DFT results

Fr3PtO4 (I4/mmm, tetragonal) / r²SCAN / volume of the conventional unit cell (16 atoms): 392.6 Å³
Zn2TeSe (P-4m2) / PBEsol / volume of the conventional unit cell: 103.3 Å³ / number of formula units Z: 1
InAlSb2 (R3m) / CHGNet 0.3.0 (machine-learned potential) / volume of the conventional unit cell (hexagonal axes): 397.9 Å³ / number of formula units Z: 3 / volume per atom: 33.16 Å³
InGaNSb (R3m, rhombohedral) / HSE06 / volume of the conventional unit cell (hexagonal axes, Z = 6): 503.4 Å³ / volume per atom: 20.97 Å³
Sr2Sn2Se3Te3 (Cm, monoclinic) / MACE-MPA-0 (machine-learned potential) (remark: doubtful: it relaxed to a cell whose proportions differ from the given one's by over 8%) / volume of the conventional unit cell: 669.0 Å³ / number of formula units Z: 2 / volume per atom: 33.45 Å³
VWCl6 (P-31m) / r²SCAN+U+rVV10 / volume of the conventional unit cell: 197.0 Å³ / number of atoms in the cell: 8
In2AlGaAsSb3 (Amm2, orthorhombic) / PBEsol / volume of the conventional unit cell: 482.6 Å³ / number of atoms in the cell: 16
Zn2Mo3O8 (P63mc, hexagonal) / r²SCAN / volume of the conventional unit cell: 286.3 Å³ / number of formula units Z: 2
BiF3 (P63/mmc, hexagonal) / r²SCAN+D4 / volume of the conventional unit cell: 96.64 Å³ / number of atoms in the cell: 8
SrCaTi2O6 (Cmcm, orthorhombic) / PBEsol / volume of the conventional unit cell (40 atoms): 458.2 Å³ / volume per atom: 11.46 Å³
CaLaSi2H2 (Amm2, orthorhombic) / PBEsol / volume of the conventional unit cell (12 atoms): 198.4 Å³
RuIr3 (Pmmm) / optB86b-vdW / volume of the conventional unit cell (Z = 1): 56.62 Å³
AgSbS2 (R3m, rhombohedral) / r²SCAN / volume of the conventional unit cell (hexagonal axes): 282.8 Å³ / number of formula units Z: 3
TaInS2 (P-6m2, hexagonal) / r²SCAN / volume of the conventional unit cell: 83.67 Å³ / number of formula units Z: 1
TaNi2As2 (P-3m1, trigonal) / LDA / volume of the conventional unit cell: 72.93 Å³ / number of atoms in the cell: 5
TaNbW12 (Cmmm, orthorhombic) / PET-MAD-S 1.6 (machine-learned potential) / volume of the conventional unit cell: 453.9 Å³ / number of formula units Z: 2 / volume per atom: 16.21 Å³
C54-TiSi2 / PET-OMat-S (machine-learned potential) / volume of the conventional unit cell: 339.4 Å³ / number of formula units Z: 8 / volume per atom: 14.14 Å³
phenacite-type Ge3N4 / MACE-MPA-0 (machine-learned potential) / volume of the conventional unit cell (Z = 2): 177.3 Å³
K2Ti2O5 (Pbam, orthorhombic) / r²SCAN / volume of the conventional unit cell (Z = 2): 248.0 Å³
LiNbFeSn (F-43m) / r²SCAN / volume of the conventional unit cell: 229.2 Å³ / number of atoms in the cell: 16
Ce3Co7P5 (I-4m2, tetragonal) / PBE / volume of the conventional unit cell (30 atoms): 432.6 Å³ / volume per atom: 14.42 Å³
LiVOsSn (F-43m, cubic) / HSE06 / volume of the conventional unit cell: 233.4 Å³ / number of formula units Z: 4
Mg3La2O6 (R3m, rhombohedral) / r²SCAN / volume of the conventional unit cell (hexagonal axes): 504.3 Å³ / number of formula units Z: 3
AgNb2S4 (P3m1, trigonal) / r²SCAN+rVV10 / volume of the conventional unit cell (Z = 1): 131.7 Å³ / volume per atom: 18.81 Å³